Simulation summary

Compound & Symmetry & Case & experiment & Theory & Remark & Result \\
\hline
C$_8$H$_{13}$NO$_3$S & #4 & - & - & r2SCAN+rVV10 & - & C$_{11}$ 21.5 GPa; C$_{12}$ 12.7 GPa; C$_{13}$ 4.0 GPa; C$_{22}$ 18.8 GPa; C$_{23}$ 7.8 GPa; C$_{33}$ 36.2 GPa \\
Ca$_2$PI(10$\bar{1}$4) on LaOBr(001) & - & - & - & r2SCAN+rVV10 & - & ideal work of separation 0.21 J/m^2; shortest film–substrate distance 3.50 Å; dipole-induced potential shift at the interface 0.19 eV \\
Cd$_2$GeSe$_4$ & #39 & - & - & MS1 & doubtful: it includes the strain energy of another functional's geometry & formation enthalpy -0.39 eV per atom \\
BaCa$_2$Ti$_2$H$_{14}$ & #139 & - & - & r2SCAN & without LO-TO splitting & highest-frequency Γ mode without LO–TO splitting 1508 1/cm \\
zinc blende BeS & - & - & formation enthalpy -234.3 kJ/mol (298 K) & RPBE & - & formation enthalpy -1.00 eV per atom \\
monoclinic HfO$_2$ & - & copper–carbon defect pair (Cu$_\text{i}$–C$_\text{O}$) & - & r2SCAN & C_O–Cu_i(+7) may not be converged; a level of C_O–Cu_i may be missing & metastable E(7+/6+) - E$_{VBM}$ 1.85 eV \\
Hf$_2$GaN & #194 & - & - & PBEsol + SOC & - & electron-phonon resistivity at 300 K 24.0 uOhm cm \\
Zr$_2$SnC MAX phase & - & 119Sn Mössbauer spectrum & - & r2SCAN & - & isomeric shift of Sn referred to CaSnO$_3$ or SnO$_2$ 2.07 mm/s; Sn quadrupole splitting 2.59 mm/s; V$_{zz}$(Sn) -31.2 ×10²¹ V/m²; electric field gradient asymmetry η at the tin nucleus 0.00 \\
Ca$_3$AlSi$_3$ & #12 & - & - & r2SCAN & - & minimum Si–Si interatomic distance 2.44 Å; minimum Al–Si interatomic distance 2.51 Å; minimum Ca–Si interatomic distance 2.91 Å \\
Sr$_3$Au$_2$ & #148 & - & - & r2SCAN & - & B$_0$ 30 GPa \\
Sr$_2$BiNbO$_6$ & #99 & - & - & r2SCAN shifted to the HSE06 gap + SOC & - & photon energy at which the direct absorption coefficient reaches 1 μm⁻¹ 2.75 eV; computed onset–gap separation (E$_{onset}$ − E$_{gap}$) 0.17 eV; photon energy at which the direct absorption coefficient reaches 10 μm⁻¹ 2.96 eV; direct contribution to the absorption coefficient at 589 nm 0.00 per μm; theoretical maximum power conversion efficiency of a 0.5 μm thick solar cell from direct absorption 7.2 % \\
CdZnO$_2$ & #4 & - & - & r2SCAN & - & formation enthalpy -1.35 eV per atom \\
Hg$_{0.3125}$Zn$_{0.6875}$Se$_{0.5625}$Te$_{0.4375}$–Zn$_{0.9375}$Mg$_{0.0625}$Se$_{0.0625}$Te$_{0.9375}$ heterointerface, strained to InP (001) & - & - & - & HSE06 + SOC & - & conduction band offset of Zn$_{0.9375}$Mg$_{0.0625}$Se$_{0.0625}$Te$_{0.9375}$ with respect to Hg$_{0.3125}$Zn$_{0.6875}$Se$_{0.5625}$Te$_{0.4375}$ 1.115 eV; valence band offset of Hg$_{0.3125}$Zn$_{0.6875}$Se$_{0.5625}$Te$_{0.4375}$ with respect to Zn$_{0.9375}$Mg$_{0.0625}$Se$_{0.0625}$Te$_{0.9375}$ -0.145 eV; computed energy gap of Hg$_{0.3125}$Zn$_{0.6875}$Se$_{0.5625}$Te$_{0.4375}$ 0.983 eV; computed energy gap of Zn$_{0.9375}$Mg$_{0.0625}$Se$_{0.0625}$Te$_{0.9375}$ 1.953 eV \\
SrNiBN & #129 & - & - & r2SCAN & - & B$_0$ 115 GPa \\
Ge(100) with a SrHfO$_3$(101) overlayer, coincidence cell 3 & - & - & the interface of SrHfO3 with Ge: valence band offset 3.27 eV (Ge's edge is the higher) & r2SCAN+rVV10 with HSE06 band edges & - & valence band offset of SrHfO$_3$ with respect to Ge -3.99 eV; conduction band offset of SrHfO$_3$ with respect to Ge 1.09 eV \\
Sm(0001) on BaF$_2$(111) & - & - & - & r2SCAN+rVV10 & - & shortest film–substrate distance 2.39 Å; dipole-induced potential shift at the interface 1.82 eV \\